Calculations on K5CuO2Te (P4/mmm) with G0W0+BSE yield a binding energy of the lowest zero-momentum exciton of 1.444 eV.